| Crystal | Space group | Case | Functional | Result | experimental value |
|---|---|---|---|---|---|
| La4GeN3 | P21/m | (101) surface plane | r2SCAN | r2SCAN molecular adsorption energy of NH3 -0.67 eV | - |
| lutetium scandium antimonide (Lu3ScSb4) | Pm-3m | under uniaxial strain of +3% in the [111] direction | rMS-RPBEl | computed Eg 0.00 eV | - |
| lead silicide (PbSi3) | C2/m | - | PBEsol | average volume per atom 24.1 Å³/atom | - |
| intermetallic Ag8InGa2 | C2/m | - | r2SCAN | 400–700 nm absorption cross section per volume of a sphere in water in the small-particle limit 17 μm²/μm³; 700–1350 nm absorption cross section per volume of a sphere in water in the small-particle limit 2.3 μm²/μm³ | - |
| magnesium tin sulfide (Mg2SnS4) | P4122 | - | HSE06 | computed smallest direct gap 2.56 eV; computed band gap in the presence of spin-orbit coupling 2.47 eV; computed lowest direct bandgap including spin-orbit interaction 2.55 eV | Mg2SnS4 (orthorhombic, Pnma): band gap 2.05 eV (approximate) |
| lutetium iron carbide (Lu2FeC4) | Ibam | - | r2SCAN+rVV10 | total magnetic moment per atom 0.00 μB/atom | - |
| CmPN3 | P21 | - | r2SCAN | shortest P–N distance 1.61 Å; Cm–N nearest-neighbor distance 2.20 Å | - |
| CuAl2-type Ta2Ni | I4/mcm | - | HSE06 | N(E) within ~0.2 eV of EF 0.671 states/eV per atom | - |
| Pt2AuZn3 | P4/mmm | - | PBEsol | c33 197.8 GPa; c44 59.57 GPa; isotropic Poisson ratio (VRH) 0.367; polycrystalline longitudinal sound velocity 4.032 km/s; aggregate shear-wave velocity VS 1.851 km/s; Debye characteristic temperature from elastic data 254.9 K | - |
| lithium promethium terbium telluride (Li4PmTb3Te8) | R-3m | - | r2SCAN+rVV10 shifted to the HSE06 gap | refractive index n (λ → ∞) 2.79; high-frequency dielectric constant 7.81; n(589 nm) 3.23; long-wavelength birefringence 0.133; birefringence at a wavelength of 589 nm 0.271; direct-transition absorption onset at α = 1 × 10⁴ cm⁻¹ 2.69 eV | - |
| LaBiO3 | C2/m | - | r2SCAN | directional harmonic mean hole mass ⟨1/mh*⟩⁻¹ 2.864 mₑ | - |
| intermetallic Ca5Ag2Bi | I4/mcm | - | r2SCAN | bare plasma frequency ωpl 2.10 eV; RMS Fermi velocity 3.28 ×10⁵ m/s; bulk resistivity × electron mean free path 39.1 ×10⁻¹⁶ Ω m²; minimum plasma frequency 2.07 eV; ωp,max 2.15 eV; resistivity–mean free path product along the best axis 38.4 ×10⁻¹⁶ Ω m² | - |